| Compound | Symmetry | Theory | ħω_ph at 50% of cumulative ρ(77 K) [meV] |
|---|---|---|---|
| InP3 | R-3m | r2SCAN | 8.8 |
| Bi4InSe7 | P-3m1 | PBEsol+SOC | 6.7 |
| alpha-Ta2C | P-3m1 | r2SCAN | 17 |
| YIrAl5 | P4/mmm | r2SCAN | 16 |
| Mg2PdIn | P4/mmm | r2SCAN | 9.7 |
| HoVB4 | Pbam | PBEsol | 19 |
| PtAg3 | Pm-3m | r2SCAN | 12 |
| BaSrPd2In4 | Amm2 | r2SCAN | 8.8 |
| CaMg2 | P63/mmc | r2SCAN | 17 |
| ScZr3Sn2C2 | P3m1 | PBEsol+SOC | 12 |
| ScAu2 | I4/mmm | PBEsol+SOC | 9.5 |
| PdSbTe | P213 | PBEsol+SOC | 9.4 |
| MgRh4Ga3 | R-3m | r2SCAN | 17 |
| Cu3Au-type PdCu3 | - | r2SCAN | 15 |
| WP2 | Cmc21 | PBEsol+SOC | 19 |
| AlTi3N2 | P63/mmc | r2SCAN | 26 |
| PtB | P-3m1 | r2SCAN | 8.9 |
| La3Pd2CuIn3 | P-62m | r2SCAN | 10 |
| MoAlB MAB phase | - | r2SCAN | 21 |
| CaCu5-type SrCu5 | P6/mmm | r2SCAN | 13 |
| ScGe | Cmcm | r2SCAN | 18 |
| Zr3Rh4 | R-3 | r2SCAN | 7.3 |
| SrYRh4 | F-43m | r2SCAN | 14 |
| Dy3SnC | Pm-3m | r2SCAN | 11 |